Simulation summary

In₂ZnCu₈ (Immm) by DFT (r2SCAN) → volume per atom 13.8 Å³ per atom
Sn2In2Te5 (P-3m1), P-3m1 order with 0% unlike pairs by rev-vdW-DF2 → volume per atom 31.5 Å³ per atom
Pt₃Zr₂YSb₃Te (Cc) by DFT (r2SCAN) → volume per atom 21.9 Å³ per atom
SnNiLaGe (Cmcm) by DFT (PBEsol) → volume per atom 20.9 Å³ per atom
SnAu₄Mg₅ (P4/mmm) by DFT (r2SCAN) → volume per atom 18.7 Å³ per atom
Ni3Ga7 (Im-3m) by DFT (r2SCAN) → volume per atom 14.6 Å³ per atom
RhCoV (Cm) by DFT (r2SCAN) → volume per atom 12.6 Å³ per atom
CuK₃O₂ (P4₂/mnm) by r2SCAN+U → volume per atom 20.9 Å³ per atom
Ru₂CaGeAs (I4mm) by DFT (PBEsol) → volume per atom 17.6 Å³ per atom
Ti5CoSb3 (P63/mcm) by DFT (r2SCAN) → volume per atom 17.4 Å³ per atom
ZrPtSn (F-43m) by DFT (r2SCAN) → volume per atom 21.6 Å³ per atom
weberite Sr₂Sb₂O₇ by TM → volume per atom 13.7 Å³ per atom
Mg6ZrO8 (Fm-3m) by rigid-ion Morse (force field) → volume per atom 10.9 Å³ per atom
Pd3Al (P63/mmc) by r2SCAN+rVV10 → volume per atom 14.4 Å³ per atom
NiPd₄Mg₅ (P4/mmm) by MACE-MPA-0 (machine-learned potential) (remark: doubtful: it relaxed to a cell whose proportions differ from the given one's by over 8%) → volume per atom 15.7 Å³ per atom
WC-type HfS (P-6m2) by DFT (r2SCAN) → volume per atom 17.1 Å³ per atom